At the r2SCAN+rVV10 level, C₃H₆AuIN₂S (P2₁/c) shows a shear modulus of 6.6 GPa, an E-modulus of 17.2 GPa, a transverse contraction ratio of 0.30, a ρ of 3.94 g/cm3, a hydrostatic bulk modulus of 14.4 GPa and an A_U of 2.1.
At the r²SCAN level, copper(III) fluoride (Im3̄) shows a shear modulus of 45.4 GPa, an E-modulus of 110 GPa, a transverse contraction ratio of 0.21, a ρ of 4.29 g/cm3, a hydrostatic bulk modulus of 62.2 GPa and an A_U of 1.8.
At the r2SCAN+rVV10 level, Cd8Te7Se (F-43m) shows a shear modulus of 13.6 GPa, an E-modulus of 37.0 GPa, a transverse contraction ratio of 0.36, a ρ of 5.75 g/cm3, a hydrostatic bulk modulus of 43.7 GPa and an A_U of 1.1.
At the r²SCAN level, ZrTi₂In₅ (I4/mmm) shows a shear modulus of 56.3 GPa, an E-modulus of 140 GPa, a transverse contraction ratio of 0.25, a ρ of 7.67 g/cm3 and a hydrostatic bulk modulus of 91.6 GPa.
According to r²SCAN, HfMnGa5 (P4/mmm) has a shear modulus of 46.2 GPa, an E-modulus of 120 GPa, a transverse contraction ratio of 0.29, a ρ of 8.39 g/cm3, a hydrostatic bulk modulus of 94.8 GPa and an A_U of 1.2.
According to r2SCAN+rVV10, Nb₃TeIBr₃Cl₃ (Cm) has a shear modulus of 14 GPa and an E-modulus of 36 GPa.
At the r²SCAN level, LaGeSbO₆ (P312) shows a shear modulus of 64.1 GPa, an E-modulus of 169 GPa, a transverse contraction ratio of 0.32, a ρ of 5.97 g/cm3, a hydrostatic bulk modulus of 149 GPa and an A_U of 0.99.
According to r2SCAN+rVV10, BiGaAl₂S₆ (C2/c) has a shear modulus of 11.6 GPa, an E-modulus of 29.3 GPa, a transverse contraction ratio of 0.26, a ρ of 3.57 g/cm3, a hydrostatic bulk modulus of 15.4 GPa and an A_U of 1.7.
When CdSnO3 (perovskite type, Pnma) is measured, the density is 7.615 g/cm³ (X-ray cell volume). When CdSnO3 (phase not stated) is measured, the bulk modulus is 185 GPa. At the r²SCAN level, ilmenite CdSnO3 (R-3) shows a shear modulus of 49.5 GPa, an E-modulus of 134 GPa, a transverse contraction ratio of 0.35, a ρ of 7.13 g/cm3, a hydrostatic bulk modulus of 147 GPa and an A_U of 0.87.
According to r²SCAN, MgIr₃ (Imm2) has a shear modulus of 137 GPa, an E-modulus of 351 GPa, a transverse contraction ratio of 0.28, a ρ of 17.3 g/cm3, a hydrostatic bulk modulus of 270 GPa and an A_U of 0.23.
At the r²SCAN level, Sc₂Zn₃Al₃ (Amm2) shows a shear modulus of 43.4 GPa, an E-modulus of 112 GPa, a transverse contraction ratio of 0.29, a ρ of 4.59 g/cm3, a hydrostatic bulk modulus of 88.3 GPa and an A_U of 0.05.
At the r²SCAN level, Sc₃GaO (Cmcm) shows a shear modulus of 76.1 GPa, an E-modulus of 185 GPa, a transverse contraction ratio of 0.21, a ρ of 4.40 g/cm3, a hydrostatic bulk modulus of 107 GPa and an A_U of 0.11.
At the r²SCAN level, Sc₁₀TaNb₉O₄₀ (P2) shows a shear modulus of 70 GPa and an E-modulus of 186 GPa.
At the r²SCAN level, Sc₅Pd₄Ag (P4/mmm) shows a shear modulus of 37.4 GPa, an E-modulus of 101 GPa, a transverse contraction ratio of 0.35, a ρ of 6.90 g/cm3, a hydrostatic bulk modulus of 113 GPa and an A_U of 0.16.
At the r2SCAN+rVV10 level, AgZnGaTe3 (P-4) shows a shear modulus of 20 GPa and an E-modulus of 52 GPa.
According to r²SCAN, Sc₃Pt₂Au (P4/mmm) has a shear modulus of 43.4 GPa, an E-modulus of 118 GPa, a transverse contraction ratio of 0.36, a ρ of 10.9 g/cm3, a hydrostatic bulk modulus of 138 GPa and an A_U of 0.21.